Calculations on neutral interstitial Cl (Cl(i)) in Cs2ThCl6 in P-3m1, #164 (27-atom supercell, referenced to the pure elements) with r2SCAN+rVV10 (remark: doubtful: it includes the strain energy of another functional's geometry) yield a formation energy E_f of 1.1 eV.

Calculations on TiTaMnPt in F-43m with DFT-r2SCAN yield a lowest zone-centre optic mode frequency (negative when imaginary) of 116.3 cm⁻¹.

Calculations on Fr2MgFe(CN)6 in Fm-3m, #225 with r2SCAN shifted to the HSE06 gap yield a direct absorption edge (α = 10 μm⁻¹) of 6.17 eV, an absorption coefficient at 589 nm from direct transitions of 0.00 per μm and a limiting efficiency of a 0.5-micrometre-thick solar cell based on the direct absorption spectrum of 0.0 %.

Calculations on Sc3Te in Pnma, #62 with DFT-r2SCAN yield a ħω_p of 0.77 eV, a root-mean-square Fermi velocity of 1.35 ×10⁵ m/s, a bulk resistivity × electron mean free path of 122 ×10⁻¹⁶ Ω m², a ħω_p,min of 0.68 eV, a largest principal value of ω_p of 0.92 eV and a best-axis ρλ of 89.1 ×10⁻¹⁶ Ω m².

With r2SCAN+rVV10, we obtain for PbSnTe2 in P4/mmm, #123 an energy above the hull (EAH) of 8 meV per atom, a cohesion energy of 3.27 eV per atom, a calculated density of 7.31 g/cm³ and an energy of formation including the spin-orbit interaction of -0.330 eV per atom.

Calculations on HgCr4Se8 in F-43m, #216 with DFT-r2SCAN yield a μ_Cr of 2.83 μ_B.

With r2SCAN+rVV10, we obtain for Ba4N in P-1, #2 a Bader partial charge averaged over Ba sites of 0.46 e and a Bader partial charge averaged over N sites of -1.85 e.

Calculations on holes in NaCuTe in P4/nmm, #129 with r2SCAN + spin-orbit coupling yield a thermopower at room temperature for a doping level of 1e+18 cm⁻³ of 412 μV K⁻¹, a thermopower at room temperature for a doping level of 1e+19 cm⁻³ of 229 μV K⁻¹, a thermopower at room temperature for a doping level of 1e+20 cm⁻³ of 114 μV K⁻¹ and a thermopower at room temperature for a doping level of 1e+21 cm⁻³ of 48 μV K⁻¹.

With r2SCAN+U, we obtain for Li6CuB4O10 in P-1 an energy above the hull (EAH) of 8 meV per atom and a calculated density of 2.61 g/cm³.

Calculations on Na2TlScBr6 in R3, #146 with r2SCAN+rVV10 shifted to the HSE06 gap yield a RI at 589 nm (polarization ⊥ c) of 1.95 and a n (E ∥ c, λ = 589 nm) of 1.94.

Calculations on Li8LuScTi4Te13 in P3m1, #156 with DFT-r2SCAN (remark: the magnetic order is undecided) yield a net magnetization of 0.1 Bohr magnetons per atom.

With DFT-HSE06, we obtain for ordered In0.6Al0.4As0.2Sb0.8 in R3m, #160 (remark: doubtful: the gap is so narrow that the bands may be inverted) an average electron effective mass of 0.04 m_0.

With r2SCAN+rVV10 shifted to the HSE06 gap, we obtain for SrIn2Se4 in Fddd, #70 a calculated absorption edge offset above E_g of 0.05 eV, a direct absorption edge (α = 10 μm⁻¹) of 3.22 eV, an absorption coefficient at 589 nm from direct transitions of 0.00 per μm and a limiting efficiency of a 0.5-micrometre-thick solar cell based on the direct absorption spectrum of 10.5 %.

With DFT-r2SCAN, we obtain for ordered ScTa0.75Nb0.25O4 in C2, #5 a mean atomic volume of 12 A^3/atom.

With SG4, we obtain for MgBe2SeS2 in Cc, #9 (+2.4% axial strain in the [001] direction) a calculated band gap of 2.7 eV.

Calculations on NiPdB in Fdd2, #43 with DFT-r2SCAN yield a Re ε_r at 633 nm wavelength of -2.0 and an imaginary part of the dielectric function at 633 nm of 18.

With DD-RSH-CAM, we obtain for substitutional Mg on the Y site (Mg(Y)) in xenotime yttrium orthophosphate in I41/amd, #141 (remark: further charges may be stable) a (0/-1) level relative to the valence band maximum of 2.08 eV and a (0/-1) level's depth below the conduction band minimum of 7.96 eV.

Calculations on ScRhSi in Pnma, #62 with DFT-r2SCAN yield a heat of formation of -1.2 eV per atom.

Calculations on the tetragonal PdS(110)/cubic Si(110) heterointerface with r2SCAN+rVV10 with HSE06 band edges yield a hole barrier from PdS into Si of -0.50 eV and an electron barrier from Si into PdS of -0.74 eV.

Calculations on MnCo3 in P63/mmc (+1% biaxial strain in the (0001) plane) with DFT-r2SCAN (remark: doubtful) yield an elastic strain energy of 2.837 meV per atom and a ⟨σ_∥⟩ (tension positive) of 4.141 GPa.

With DFT-r2SCAN, we obtain for Rb4Ba4TiNb2WO15(O2) in P1 a self-trapping energy of the hole polaron of 1.29 eV and a separation between the STH level and the top of the valence band of 2.59 eV.

With strained cells' stresses (r2SCAN), we obtain for SrW2O6 in C2/m, #12 a longitudinal modulus used as AMSET input of 178 GPa.

Calculations on Fd-3m MgAl2O4(100) on Fm-3m CrN(100) with r2SCAN+rVV10 yield a minimum atom–atom distance between film and substrate of 1.92 Å.

Calculations on substitutional Ni on the Ga site (Ni(Ga)) in AgGaSiS4 in I-4, #82 (at the chemical potential limit most favorable to the defect) with r2SCAN with HSE06 band edges (remark: further charges may be stable) yield an E_f(q = -3, E_F = E_VBM) of 9.40 eV.